Computed values

Q: What does r2SCAN+rVV10 give for a film of monoclinic Ni3Sn4(001) on orthorhombic Sb2Se3(100)?
A: The shortest nearest-neighbor distance across the interface is 2.26 Å and the dipole potential step across the interface is 0.135 eV.

Q: What does r2SCAN+rVV10 give for a film of SiO2(001) (P41212) on cubic Sc2O3(100), lattice match 2?
A: The shortest nearest-neighbor distance across the interface is 1.62 Å.